Simulation summary

WHfSi3C5 (P3m1) by PET-OMat-S (machine-learned potential) => formation energy 0.09 eV/atom
Pb1 Te3 (I4/mmm, #139) by r²SCAN+rVV10 => formation energy -0.14 eV/atom